Calculated properties

Ni1 P4 Si5 (I$\bar{4}$) by r2SCAN+rVV10 -> magnetic moment 0.00 μB per formula unit
Fe3 Sb2 Sn1 (Cmmm) by GGA-PBEsol -> magnetic moment 0.00 μB per formula unit
O6 Ra2 Ti1 Zr1 (Amm2) by r2SCANh -> magnetic moment 0.00 μB per formula unit
Ac2 Bi1 La1 O4 Te2 (Cm) by r2SCAN+rVV10 -> magnetic moment 0.00 μB per formula unit